PBEsol gives PbSi11 [P3m1] a unit cell volume (Z = 1) of 255.3 Å³.
r2SCAN predicts that GeHfO3 [R3m] has a unit cell volume (hexagonal axes, 15 atoms) of 208.7 Å³.
r2SCAN gives SnLaO2Br [Fmm2] a unit cell volume (Z = 12) of 1196 Å³.
r²SCAN+D4 gives TiS2C2N2Cl2 [P2_1/c] a unit cell volume of 365.9 Å³ and a number of formula units Z of 2.
MACE-MPA-0 (machine-learned potential) gives NiFe2B3 [Cmcm] a unit cell volume (24 atoms) of 187.6 Å³.
r²SCAN+U gives MnPtF8 [C2] a unit cell volume (20 atoms) of 242.4 Å³.
r2SCAN predicts that InPd5Se [P4/mmm] has a unit cell volume (Z = 1) of 115.8 Å³ and a volume per atom of 16.54 Å³.
r²SCAN+D4 predicts that Al3P2Bi [P-4m2] has a unit cell volume of 283.9 Å³, a number of atoms in the cell of 12 and a volume per atom of 23.65 Å³.
PBEsol predicts that PtCoSi2 [Pmc2_1] has a unit cell volume of 104.5 Å³ and a number of atoms in the cell of 8.
r2SCAN gives η-TiNi3 [P63/mmc] a unit cell volume of 181.9 Å³ and a number of atoms in the cell of 16.
r2SCAN gives NiHf23N12 [Pmm2] a unit cell volume (Z = 1) of 546.8 Å³.
PET-OMAD-S (machine-learned potential) predicts that Cs2AgRhCl6 [Fm-3m] has a unit cell volume (40 atoms) of 1012 Å³.
r2SCAN predicts that GaHg2AgSe4 [I-42m] has a unit cell volume (16 atoms) of 434.6 Å³.
SevenNet-0 (machine-learned potential) predicts that CoNb3 [Pm-3n] has a unit cell volume of 130.9 Å³ and a number of atoms in the cell of 8.
HISS predicts that Pb2Sn3Si3 [Amm2] has a unit cell volume of 472.3 Å³ and a number of formula units Z of 2.
PET-OMat-S+D3(BJ) (machine-learned potential) gives Ga3InTe3Se [P3m1] a unit cell volume of 238.0 Å³ and a number of formula units Z of 1.